The (210) surface of FePTa (space group Pnma) (terminated by P over Ta) was studied in DFT (r2SCAN), where its change in distance of the outermost P atoms from the slab midplane on relaxation equals 0.02 Å.
Within r2SCAN+rVV10 with HSE06 band edges, V_Cd in As4CdIn4Se (space group R3m) (in the growth environment that most promotes this defect) (remark: further charges may be stable) is found to have an E_form (EF at midgap) of 1.85 eV.